First-principles data

At the r2SCAN level, beryllium titanium nitride (Be6Ti5N9) [R-3m, #166] shows a total spin moment of 0.00 μB/formula unit.
At the PBEsol level, manganese selenide (Mn5Se8) [C2/m, #12] (remark: another spin order may be lower) shows a total magnetic moment of 2.30 μB/formula unit.